When conduction electrons in KC3O4N3 [C2/m] is calculated with HSE06+SOC, the maximum S²σ/τ at 300 K is 6.8 ×10¹⁰ W/(m K² s), the maximum S²σ/τ at 600 K is 15 ×10¹⁰ W/(m K² s) and the maximum S²σ/τ at 900 K is 18 ×10¹⁰ W/(m K² s).
We ran r2SCAN+rVV10 with HSE06 band edges on tetragonal Ba3TiS5 (001) covered by cubic Ba2MgWO6 (100) and found that its band offset VBM(Ba2MgWO6) − VBM(Ba3TiS5) is -1.67 eV and its band offset CBM(Ba2MgWO6) − CBM(Ba3TiS5) is 0.418 eV.
When In2SeS2 [I41md] is calculated with r2SCAN and r2SCAN+rVV10 (remark: signs depend on the cell's orientation), the ionic contribution to the electro-optic coefficient r33 is -0.62 pm/V, the ionic contribution to the electro-optic coefficient r51 is -1.27 pm/V and the ionic contribution to the electro-optic coefficient r13 is -0.09 pm/V.
We ran r2SCAN+rVV10 on cubic HoTl (110) deposited on cubic InSb (110) (remark: this method failed a lab check: work of separation) and found that its ideal work of separation is 1.32 J m⁻².
We ran HSE06 hybrid DFT on Pt3Pd [I4/mmm] and found that its softest optical mode frequency at q = 0 (negative if unstable) is 66.31 cm^-1.
When ScMgAgSn [Pmmm] is calculated with r2SCAN meta-GGA, the shear modulus is 37.5 GPa, the Young's modulus E is 95.7 GPa, the Poisson ratio is 0.28, the D_calc is 5.95 g/cm^3, the bulk modulus B is 70.5 GPa and the universal anisotropic index is 0.73.
When Cu5Au2Zn4 [C2/m] is calculated with r2SCAN meta-GGA, the absorptive part of the interband relative permittivity at 0.5 eV is 125, the absorptive part of the interband relative permittivity at 0.75 eV is 47, the absorptive part of the interband relative permittivity at 1 eV is 19, the absorptive part of the interband relative permittivity at 1.25 eV is 10, the absorptive part of the interband relative permittivity at 1.5 eV is 6.6 and the absorptive part of the interband relative permittivity at 2 eV is 4.0.
We ran r2SCAN meta-GGA on migration of the molybdenum interstitial in Y3Al5O12 [Ia-3d] (garnet, q=+3, unpaired electrons: 3) and found that its migration barrier for 3D diffusion is 1.61 eV.